Calculated properties

crystal & symmetry & measured & method & remark & result \\
\hline
Mo₃CoS₄ & No. 2 & - & PBEsol & - & crystallographic density Dx 6.21 g/cm3; E_hull (compound itself excluded from the hull) 98 meV/atom; D(EF) 0.44 per eV per atom \\
Ga₃Mn₂ & No. 164 & - & r2SCAN & - & crystallographic density Dx 6.63 g/cm3; E_hull (compound itself excluded from the hull) 53 meV/atom; cohesive energy 3.15 eV per atom; D(EF) 0.34 per eV per atom \\
CoLaGe & No. 129 & - & revTPSS & - & crystallographic density Dx 7.48 g/cm3; D(EF) 0.49 per eV per atom \\
PtBi₂O₆ & No. 14 & - & r2SCAN+rVV10 & - & crystallographic density Dx 9.84 g/cm3; E_hull (compound itself excluded from the hull) 83 meV/atom; cohesive energy 4.12 eV per atom \\
amorphous AlLaHfOxNy (Al:La:Hf = 38:34:28, O:N = 91:9) & - & - & r2SCAN+rVV10 & a learned potential made the glass & dens. 6.220 g/cm3; modulus of elasticity 108.980 GPa; average cation coordination number 5.652; mean nearest-neighbour bond distance 2.184 Å; energy of formation ΔEf -3.369 eV per atom \\
CuPt₇ & No. 225 & density 19.958 g/cm³ (kitagohaite, Ca7Ge type, calculated from X-ray cell) & r2SCAN & - & crystallographic density Dx 19.96 g/cm3; E_hull (compound itself excluded from the hull) -10 meV/atom; cohesive energy 5.54 eV per atom; D(EF) 1.16 per eV per atom \\
LiCo5S8 & F-43m & - & r2SCAN & - & crystallographic density Dx 4.32 g/cm3; E_hull (compound itself excluded from the hull) 25 meV/atom; cohesive energy 4.09 eV per atom; D(EF) 0.37 per eV per atom \\
amorphous Zr55Ti45 oxide & - & - & r2SCAN+rVV10 & a learned potential made the glass & mass density ρm 4.86 g/cm3 \\
amorphous Ge₁₀Sb₃₃Se₅₇ & - & - & r2SCAN+rVV10 & a learned potential made the glass & dens. 5.016 g/cm3; modulus of elasticity 19.367 GPa; CN_avg 2.600; mean nearest-neighbour bond distance 2.591 Å; energy of formation ΔEf -0.169 eV per atom \\
SiOF₂ & No. 62 & - & r2SCAN+rVV10 & - & crystallographic density Dx 2.68 g/cm3; cohesive energy 5.65 eV per atom \\
SnHfCo₂O₆ & No. 7 & - & r2SCAN+U+rVV10 & - & crystallographic density Dx 7.73 g/cm3; E_hull (compound itself excluded from the hull) 65 meV/atom \\
Ga₃Pt₄IrLa₂ & No. 115 & - & r2SCAN & - & crystallographic density Dx 12.6 g/cm3 \\
Pd₃Mg₄Sb₄ & No. 215 & - & r2SCAN & - & crystallographic density Dx 6.17 g/cm3; E_hull (compound itself excluded from the hull) 39 meV/atom; cohesive energy 3.25 eV per atom; D(EF) 0.44 per eV per atom \\
amorphous As₄₁Ge₁₄Se₄₅ & - & - & a learned potential & - & dens. 4.275 g/cm3; number of atoms per unit volume 33.689 atoms/nm³; ⟨CN⟩ 2.707 \\
ScMn3P3 & Cm & - & r2SCAN+rVV10 & - & crystallographic density Dx 4.78 g/cm3; E_hull (compound itself excluded from the hull) 46 meV/atom; cohesive energy 4.47 eV per atom; D(EF) 0.34 per eV per atom \\
ThCd₂S₄ & No. 65 & - & r2SCAN & - & crystallographic density Dx 5.686 g/cm3; mean nearest-neighbour (NN) spacing 2.770 Å; lattice parameter a 7.597 Å; unit-cell edge length b 11.05 Å; c lattice constant 4.072 Å; mean bond length between the Cd site and its 6 nearest neighbours 2.777 Å \\
amorphous Zr₀.₅₅Ta₀.₃Ba₀.₁La₀.₀₅O₂.₀₂₅ & - & - & r2SCAN+rVV10 & a learned potential made the glass & dens. 6.438 g/cm3; modulus of elasticity 117.051 GPa; average cation coordination number 6.624; mean nearest-neighbour bond distance 2.217 Å; energy of formation ΔEf -3.457 eV per atom \\
Ca₃GeN₃ & No. 148 & - & r2SCAN & - & crystallographic density Dx 3.45 g/cm3; E_hull (compound itself excluded from the hull) -3 meV/atom; cohesive energy 4.49 eV per atom \\
amorphous B₀.₅₁Ca₀.₄₉O₁.₂₅₅ & - & - & r2SCAN+rVV10 & a learned potential made the glass & dens. 2.770 g/cm3; modulus of elasticity 62.972 GPa; average cation coordination number 4.846; mean nearest-neighbour bond distance 2.067 Å; energy of formation ΔEf -3.010 eV per atom \\
FeMgCaTe₃ & No. 9 & - & r2SCAN & - & crystallographic density Dx 3.99 g/cm3; E_hull (compound itself excluded from the hull) 178 meV/atom; cohesive energy 3.41 eV per atom \\
CuF2 & I4/mmm & CuF2 (P21/c): density 4.85 g/cm³ & PBEsol & not the ground state & crystallographic density Dx 5.515 g/cm3; mean nearest-neighbour (NN) spacing 2.149 Å; lattice parameter a 3.515 Å; c lattice constant 4.949 Å; mean bond length between the Cu site and its 8 nearest neighbours 2.149 Å \\
Y₂Ga₂BN₅ & No. 44 & - & HSE06 & - & crystallographic density Dx 5.309 g/cm3; mean nearest-neighbour (NN) spacing 1.957 Å; lattice parameter a 3.229 Å; unit-cell edge length b 3.251 Å; c lattice constant 23.72 Å; mean bond length between the Y site and its 4 nearest neighbours 2.191 Å \\
Nb₂TaO₆ & No. 136 & - & PBEsol & - & crystallographic density Dx 7.28 g/cm3; E_hull (compound itself excluded from the hull) 31 meV/atom; D(EF) 0.24 per eV per atom \\
amorphous N₂₀Si₂₉Zr₅₁ & - & - & r2SCAN & a learned potential made the glass & mass density ρm 5.66 g/cm3 \\